trigonal SnInBiSe (space group P3m1, trigonal); optB86b-vdW; unit cell volume (4 atoms): 132.6 Å³; volume per atom: 33.16 Å³
tetragonal Ca4BiAs (space group I4mm, tetragonal); MACE-MPA-0 (machine-learned potential); unit cell volume: 369.0 Å³; number of atoms in the cell: 12; volume per atom: 30.75 Å³
tetragonal In2GaBN4 (space group I-42m, tetragonal); r2SCAN+SOC; unit cell volume (16 atoms): 184.7 Å³; volume per atom: 11.55 Å³
monoclinic AlSbSe (space group Cm, monoclinic); r2SCAN+rVV10; unit cell volume (Z = 4): 354.8 Å³
rocksalt TiC; PBE; unit cell volume: 81.10 Å³; number of atoms in the cell: 8
rhombohedral MgHfN2 (space group R-3m, rhombohedral); PBE; unit cell volume (hexagonal axes, 12 atoms): 137.0 Å³
monoclinic NbWSe4 (space group Cm, monoclinic); GFN1-xTB (tight binding); unit cell volume: 214.6 Å³; number of atoms in the cell: 12
monoclinic BaCuSnF6 (space group C2, monoclinic); SevenNet-0 (machine-learned potential); unit cell volume (18 atoms): 338.0 Å³
moganite (SiO2); r2SCAN; unit cell volume (Z = 12): 455.4 Å³; volume per atom: 12.65 Å³
trigonal SbTe3 (space group P-3m1, trigonal); r2SCAN+rVV10; unit cell volume (12 atoms): 383.9 Å³; volume per atom: 31.99 Å³
cubic AgCuNiSn (space group F-43m, cubic); PET-OMat-S (machine-learned potential); unit cell volume (16 atoms): 250.0 Å³
orthorhombic MgSe2 (space group Pnnm, orthorhombic); PBEsol; unit cell volume (6 atoms): 136.9 Å³